{"formula": "Ba₃V₂O₈", "sg": "R3̄m", "xc": "MS2", "volume of the unit cell (hexagonal axes, Z = 3) [Å³]": 616.6}
{"formula": "Ga2Al3PAs4", "sg": "R3m", "xc": "GGA-PBEsol", "unit-cell volume (hexagonal axes, 30 atoms) [Å³]": 668.1}
{"formula": "Ba2CaTe3", "sg": "P-3m1", "xc": "N12", "volume of the conventional unit cell [Å³]": 231.9, "number of formula units Z": 1, "volume per atom [Å³]": 38.64}
{"formula": "Sc(H2PO4)3", "sg": "R3c", "xc": "r2SCAN+rVV10", "conventional cell volume (hexagonal axes) [Å³]": 1597, "number of atoms in the cell": 132}
{"formula": "ZnBi₂", "sg": "P4₁2₁2", "xc": "r²SCAN", "unit cell volume (24 atoms) [Å³]": 842.9, "volume per atom [Å³]": 35.12}
{"formula": "Hf₅Ga₂C₃", "sg": "R3̄m", "xc": "r²SCAN", "unit cell volume (hexagonal axes) [Å³]": 464.7, "number of atoms in the cell": 30}
{"formula": "columbite TiO₂", "xc": "LAK", "cell volume [Å³]": 125.9, "number of formula units Z": 4}
{"formula": "Ga2Ge2SeS", "sg": "R3m", "xc": "r2SCAN+rVV10", "unit-cell volume (hexagonal axes) [Å³]": 416.0, "number of formula units Z": 3}
{"formula": "Y₂Re₄GaGeC₂", "sg": "Amm2", "xc": "PET-OMat-S (machine-learned potential)", "volume of the unit cell (20 atoms) [Å³]": 325.9, "volume per atom [Å³]": 16.30}
{"formula": "FeMn", "sg": "Pm3̄m", "xc": "r²SCAN", "unit cell volume (2 atoms) [Å³]": 23.55, "volume per atom [Å³]": 11.77}
{"formula": "Ga₆N₅P", "sg": "Cm", "xc": "GFN1-xTB (tight binding)", "unit cell volume (24 atoms) [Å³]": 349.6}
{"formula": "SiS₂", "sg": "P2₁/c", "xc": "r2SCAN+rVV10", "unit cell volume [Å³]": 1169, "number of formula units Z": 16}